Compound  Symmetry  Theory  Wavenumber ν̃ of the most intense IR line [cm⁻¹]  Intensity of the strongest IR band [km/mol]  Total IR intensity [km/mol]  Highest polar longitudinal optical phonon frequency [cm⁻¹]
orthorhombic MgNb2O4  No. 57  r²SCAN  455  931  3453  725